## La4CoInTe [Cmcm]
r²SCAN results
width of hyperbolic range: 0.00 eV
mean interband ε2 from 800 to 2500 nm: 28

## tavorite V(PO4)F
r2SCAN+U results
highest phonon frequency: 1176 cm-1
mean phonon frequency: 479 cm-1
Debye temperature of the mean phonon frequency: 918 K
widest phonon gap: 242 cm-1
zero point energy: 89.0 meV/atom
isochoric specific heat at 298 K: 0.701 J/(g K)

## La3Pd2Si3 [Cmcm, no. 63]
r²SCAN results
resistivity times mean free path along worst axis: 65.6 ×10⁻¹⁶ Ω m²

## Heusler Co2TiSn, neutral Sn vacancy defect (Vac_Sn), Sn-rich conditions
r²SCAN results
remark: ends as Co on Sn's site beside a vacancy of Co
formation energy: 1.97 eV

## HfTiNi2 [R-3m, no. 166]
r2SCAN+rVV10 results
formation energy: -0.39 eV per atom

## Nb4InGaC2 [P-6m2, no. 187]
PBEsol results
density of states within about 0.2 eV of the Fermi level: 0.437 states/eV per atom
shear modulus (Hill average): 110.4 GPa
Young's modulus (Hill average): 275.9 GPa
elastic constant C11: 323.2 GPa
elastic constant C12: 91.12 GPa
elastic constant C13: 132.5 GPa

## CdRh2Sn [Fm-3m, no. 225]
r²SCAN results
lowest optical phonon at the zone centre (negative if imaginary): 134.5 cm⁻¹

## MnIrCuGa [F-43m, no. 216]
r²SCAN results
mean Bader basin volume (Mn): 10.3 Å³
mean Bader basin volume (Ir): 20.4 Å³
mean Bader basin volume (Cu): 11.8 Å³
mean Bader basin volume (Ga): 11.7 Å³

## Ba3YbTa2O9 [P-3m1, no. 164]
r²SCAN results
field gradient Vzz (Ta): 3.53 ×10²¹ V/m²
field gradient's asymmetry (Ta): 0.00
quadrupole coupling size (Ta): 271 MHz
highest NQR line (Ta): 58.0 MHz

## MgZn3O4 [Cm, no. 8], T/K = 300
r²SCAN results
frequency below which heat is carried (50%): 72 cm-1
frequency below which heat is carried (90%): 157 cm-1

## Cu7Ag [P4/mmm, no. 123]
r²SCAN results
plasma frequency: 8.50 eV
rms Fermi velocity: 10.8 ×10⁵ m/s
resistivity times mean free path: 7.61 ×10⁻¹⁶ Ω m²
lowest plasma frequency: 8.39 eV
highest plasma frequency: 8.55 eV
resistivity times mean free path along best axis: 7.52 ×10⁻¹⁶ Ω m²

## La2ZnSnBi3 [P-4m2, no. 115]
r2SCAN+rVV10 results
colour CIELAB (L*): 74
colour CIELAB (a*): -3
colour CIELAB (b*): -4
colour CIELAB (C*): 4